compound & space group & system & functional & trap level E$_t$ − E$_v$ (+2/0) [eV] & trap depth E$_c$ − E$_t$ (+2/0) [eV] & acceptor ionization energy (0/-1) [eV] & trap depth E$_c$ − E$_t$ (0/-1) [eV] & trap level E$_t$ − E$_v$ (-1/-2) [eV] & trap depth E$_c$ − E$_t$ (-1/-2) [eV] \\
\hline
Ag1 Al1 Mg2 Te4 & I-42m & Te monovacancy (V$_{\mathrm{Te}}$) & r²SCAN+rVV10 with HSE06 band edges & 0.75 & 1.93 & 1.90 & 0.78 & 2.50 & 0.18 \\